Lu1 O6 Sc1 Ti2 (space group #164) by SevenNet-l3i5 (machine-learned potential) => volume of the conventional unit cell 120.4 Å³, number of atoms in the cell 10
Co2 Rh1 Se6 (space group #12) by DFT (r2SCAN) => unit cell volume 323.5 Å³, number of formula units Z 2
Co4 Hf3 Zn1 (space group #166) by DFT (r2SCAN) => unit-cell volume (hexagonal axes) 351.0 Å³, number of atoms in the cell 24
Rb2TlInO4 (space group P2/m) by DFT (r2SCAN) => volume of the conventional unit cell (8 atoms) 129.2 Å³, volume per atom 16.15 Å³
Al1 Fe4 Hf4 In3 Ir2 Rh2 (space group #42) by DFT (PBEsol) => conventional cell volume 975.1 Å³, number of formula units Z 4
NiAs-type MgTe by PET-OMat-S (machine-learned potential) => unit cell volume 106.7 Å³, number of formula units Z 2
Ge4 Mo1 Nb2 Zr1 (space group #166) by DFT (PBEsol) => conventional cell volume (hexagonal axes, 24 atoms) 400.2 Å³
LiB2C2 (space group Pnnm) by DFT (r2SCAN) => volume of the conventional unit cell (10 atoms) 89.60 Å³, volume per atom 8.960 Å³
Sr2InO3H (space group I4mm) by DFT-LDA => unit cell volume (14 atoms) 212.1 Å³
MoWTe4 (space group P-6m2) by optB88-vdW => unit cell volume 164.4 Å³, number of formula units Z 1, volume per atom 27.40 Å³
Ba1 O9 Sr2 Ti3 (space group #123) by rigid-ion Morse (force field) => unit cell volume 184.9 Å³, number of atoms in the cell 15
Mg1 Zr3 (space group #63) by DFT (PBEsol) => unit cell volume 353.1 Å³, number of atoms in the cell 16, volume per atom 22.07 Å³